First-principles data

Crystal  Space group  Case  Functional  Remark  Result
Ag1 Al1 Cu1 Ni1  Pmmm, orthorhombic  ε_biax = +3% in the (001) plane  mBEEF  -  density of states N(E) averaged over approximately EF ± 0.2 eV 0.402 states/eV per atom; mean magnitude of the group velocity on the Fermi surface 6.116 10⁵ m/s; average in-plane stress (tensile positive) 4.421 GPa
Au1 Sn1 Zn1 Zr1  Pmmm, orthorhombic  -  LDA+SOC  -  density of states N(E) averaged over approximately EF ± 0.2 eV 0.363 states/eV per atom; mean magnitude of the group velocity on the Fermi surface 6.040 10⁵ m/s
Cu₂CdSnSe₄ (copper cadmium tin selenide)  Pmm2, orthorhombic  sheared by +3% between the [001] and [010] axes  DFT-PBEsol  -  density of states N(E) averaged over approximately EF ± 0.2 eV 0.098 states/eV per atom; energy difference ΔE with respect to the unstrained lattice 1.913 meV/atom; shear stress τ 0.846 GPa
PdNiSi  P4/nmm  -  DFT (r2SCAN)  -  density of states N(E) averaged over approximately EF ± 0.2 eV 0.131 states/eV per atom
Ca1 In1 Mg1 Zn2  I4̄m2, tetragonal  fixed CaMgZn₂Al cell  SG4  -  density of states N(E) averaged over approximately EF ± 0.2 eV 0.459 states/eV per atom
Ge1 Hf2 Nb1(110)  P4/mmm, tetragonal  slab thickness = 4.9 Å  DFT-PBEsol  -  density of states N(E) averaged over approximately EF ± 0.2 eV 1.288 states/eV per atom
Pd1 Zr1  P4/nmm, tetragonal  fixed NbPd cell  MS-PBEl  -  density of states N(E) averaged over approximately EF ± 0.2 eV 0.776 states/eV per atom
Ga1 Rh2 Ta1  P4/mmm, tetragonal  fixed VRh₂Ga cell  SOGGA  -  density of states N(E) averaged over approximately EF ± 0.2 eV 0.416 states/eV per atom; mean magnitude of the group velocity on the Fermi surface 6.895 10⁵ m/s
Ge1 Si2 Sn1  Cm, monoclinic  -  DFT-PBEsol  -  density of states N(E) averaged over approximately EF ± 0.2 eV 0.341 states/eV per atom; mean magnitude of the group velocity on the Fermi surface 9.085 10⁵ m/s; intraband plasma frequency ωp (isotropic average) 7.178 eV; orientationally averaged ρλ figure of merit 10.60 10⁻¹⁶ Ω m²
Ti2Ni  I4/mcm  -  DFT-PBEsol  -  density of states N(E) averaged over approximately EF ± 0.2 eV 1.509 states/eV per atom; C11 173.3 GPa; C12 177.9 GPa; C13 107.2 GPa; C33 228.2 GPa; C44 6.85 GPa
WC-type tantalum carbide  -  -  DFT (LDA)  -  density of states N(E) averaged over approximately EF ± 0.2 eV 0.788 states/eV per atom; mean magnitude of the group velocity on the Fermi surface 3.823 10⁵ m/s
C1 Nb2 O3 Zr2  Cmmm, orthorhombic  fixed Zr₂Nb₂CN₃ cell  optB88-vdW  -  density of states N(E) averaged over approximately EF ± 0.2 eV 0.470 states/eV per atom
Ag1 Pd1  Fd3̄m, cubic  -  DFT (r2SCAN)  -  density of states N(E) averaged over approximately EF ± 0.2 eV 0.515 states/eV per atom
Re4Fe2CoNi3  P4mm  -  DFT (LDA)  -  density of states N(E) averaged over approximately EF ± 0.2 eV 1.139 states/eV per atom; degree of spin polarisation around EF -3.17 %; max. atomic spin moment ms 1.824 μB
Ga3 La1 Sc2  P4/mmm, tetragonal  ε_biax = +1.6% in the (001) plane  DFT (r2SCAN)  -  density of states N(E) averaged over approximately EF ± 0.2 eV 0.472 states/eV per atom; energy difference ΔE with respect to the unstrained lattice 3.545 meV/atom; average in-plane stress (tensile positive) 1.583 GPa
C1 Nb1 Si1 Zr1  P6₃mc, hexagonal  fixed ZrNbAlC cell  r²SCAN+SOC  -  density of states N(E) averaged over approximately EF ± 0.2 eV 0.375 states/eV per atom
NiCo4Ge2  R-3m  +0.75% biaxial strain in the (0001) plane  DFT-PBEsol  -  density of states N(E) averaged over approximately EF ± 0.2 eV 1.048 states/eV per atom; degree of spin polarisation around EF -31.71 %; max. atomic spin moment ms 0.596 μB; energy difference ΔE with respect to the unstrained lattice 1.769 meV/atom; average in-plane stress (tensile positive) 3.159 GPa
ε-Ti2N  P42/mnm  -  DFT-PBEsol  -  density of states N(E) averaged over approximately EF ± 0.2 eV 0.483 states/eV per atom
Ag1 Al3 Ca3 Sn2  P6̄2m, hexagonal  -  rSCAN  -  density of states N(E) averaged over approximately EF ± 0.2 eV 0.222 states/eV per atom
Pt2GaSi  P4/mmm  -  SCAN+rVV10  -  density of states N(E) averaged over approximately EF ± 0.2 eV 0.303 states/eV per atom; mean magnitude of the group velocity on the Fermi surface 8.577 10⁵ m/s
Ga1 Hf1 Sb2 Zr5  Amm2, orthorhombic  ε_biax = -3% in the (001) plane  HISS+SOC  -  density of states N(E) averaged over approximately EF ± 0.2 eV 0.261 states/eV per atom
Pt1 Ta2  I4/mmm, tetragonal  -  DFT-PBEsol  -  density of states N(E) averaged over approximately EF ± 0.2 eV 0.961 states/eV per atom; mean magnitude of the group velocity on the Fermi surface 3.903 10⁵ m/s; C11 377.0 GPa; C12 158.1 GPa; C13 183.4 GPa; C33 415.3 GPa
Ag1 Pd5  P4/mmm, tetragonal  -  DFT (r2SCAN)  -  density of states N(E) averaged over approximately EF ± 0.2 eV 1.545 states/eV per atom; intraband plasma frequency ωp (isotropic average) 5.604 eV; ab-plane unscreened plasma frequency 5.913 eV; intraband plasma frequency ωp (E ∥ c) 4.926 eV; orientationally averaged ρλ figure of merit 7.910 10⁻¹⁶ Ω m²; basal-plane ρλ 6.537 10⁻¹⁶ Ω m²
As2Sb2S3  R-3m  -  r²SCAN+D3(BJ)  doubtful: it relaxed to a cell whose proportions differ from the given one's by over 8%  density of states N(E) averaged over approximately EF ± 0.2 eV 0.128 states/eV per atom